| Formula | Space group | Method | Remark | Result |
|---|---|---|---|---|
| PbH₃Cl | #36 | HSE06+D3 | - | volume of the unit cell 380.9 Å³; number of atoms in the cell 20 |
| Si₂CGe | #115 | DFT-LDA | - | volume of the unit cell 58.23 Å³; number of atoms in the cell 4 |
| ordered Zr₀.₅Ti₀.₅O₂ | #166 | DFT (PBE) | - | volume of the unit cell (hexagonal axes, 18 atoms) 186.5 Å³; volume per atom 10.36 Å³ |
| chalcopyrite silver gallium telluride | - | CHGNet 0.3.0 (machine-learned potential) | doubtful: it relaxed to a cell whose proportions differ from the given one's by over 8% | volume of the unit cell (16 atoms) 496.0 Å³; volume per atom 31.00 Å³ |
| beta2-Na₂UF₆ | - | DFT (PBEsol) | - | volume of the unit cell 114.3 Å³; number of atoms in the cell 9 |
| Ta3MoC4 | Pm-3m | r2SCAN meta-GGA | - | volume of the unit cell (Z = 1) 87.44 Å³; volume per atom 10.93 Å³ |
| HgBiOSe | #5 | DFT (PBEsol) | - | volume of the unit cell 349.2 Å³; number of formula units Z 4 |
| ScGa₃O₆ | #8 | DFT (PBEsol) | - | volume of the unit cell (20 atoms) 211.0 Å³ |
| CoNi₂ | #63 | r2SCAN meta-GGA | - | volume of the unit cell (Z = 4) 126.8 Å³; volume per atom 10.57 Å³ |
| alpha-Ga2O3 | R-3c | HSE06 hybrid DFT | - | volume of the unit cell (hexagonal axes) 288.9 Å³; number of atoms in the cell 30 |
| C₆H₈N₃S₅Re | #2 | rVV10 | - | volume of the unit cell (Z = 2) 637.3 Å³; volume per atom 13.85 Å³ |
| Nb₁₁Bi₂ | #139 | DFT (PBEsol) | - | volume of the unit cell (Z = 2) 505.7 Å³; volume per atom 19.45 Å³ |